formula  space group  theory  Fröhlich scattering fraction for electrons in the impurity-free crystal at 600 K [%]  n-type power factor anisotropy at 600 K (AMSET, best-axis peak over worst-axis value at the same doping)  AMSET power factor at 600 K and optimal electron doping along the most favourable axis [μW/(cm K²)]  AMSET n-type conductivity at 600 K for n = 10¹⁹ cm⁻³ [S/cm]  electron drift mobility μ computed using AMSET at a carrier density of 10¹⁹ cm⁻³ and 600 K [cm2/V·s]
Pt$_4$SrAs$_6$  C2/c, monoclinic  AMSET without the carriers' screening of phonons (r²SCAN's bands fitted to HSE06's, with spin-orbit coupling)  96  1.9  69.2  275  172